Computed values

Mg$_{5}$Rh$_{4}$Bi [P4/mmm, no. 123] by r2SCAN meta-GGA => plasma frequency ω$_{p}$ 6.30 eV, rms band velocity at the Fermi level 8.19 ×10⁵ m/s, resistivity–mean free path product (ρλ) 11.0 ×10⁻¹⁶ Ω m², minimum plasma frequency 4.42 eV, Drude plasma energy (maximum over directions) 7.06 eV, ρλ product along the best axis 9.00 ×10⁻¹⁶ Ω m²
Au$_{7}$In$_{6}$Sb$_{2}$ [P-3m1, no. 164] by GGA-PBEsol => E$_{form}$ -0.12 eV per atom